DFT results

According to DFT (r2SCAN), ScNi5 (P6/mmm) has an rms atomic displacement of scandium per Cartesian direction at 0 K of 0.052 Å and an rms atomic displacement of nickel per Cartesian direction at 0 K of 0.041 Å.
At the DFT (r2SCAN) level, Mg2ZnF6 (Pnnm) shows an rms atomic displacement of magnesium per Cartesian direction at 0 K of 0.051 Å, an rms atomic displacement of zinc per Cartesian direction at 0 K of 0.044 Å and an rms atomic displacement of fluorine per Cartesian direction at 0 K of 0.060 Å.
At the DFT (r2SCAN) level, SrAuIn (Pnma) shows an rms atomic displacement of strontium per Cartesian direction at 0 K of 0.046 Å, an rms atomic displacement of gold per Cartesian direction at 0 K of 0.038 Å and an rms atomic displacement of indium per Cartesian direction at 0 K of 0.042 Å.
At the r2SCAN+U level, Co2(SeO3)F2 (Pnma) shows an rms atomic displacement of cobalt per Cartesian direction at 0 K of 0.041 Å, an rms atomic displacement of selenium per Cartesian direction at 0 K of 0.037 Å, an rms atomic displacement of oxygen per Cartesian direction at 0 K of 0.058 Å and an rms atomic displacement of fluorine per Cartesian direction at 0 K of 0.062 Å.